DFT results

r2SCAN gives Y3Co3In (space group No. 63) a volume of the unit cell of 567.8 Å³, a number of formula units Z of 4 and a volume per atom of 20.28 Å³.

PBEsol predicts that yellow-phase CsSnI3 (space group Pnma) has a cell volume of 853.4 Å³ and a number of formula units Z of 4.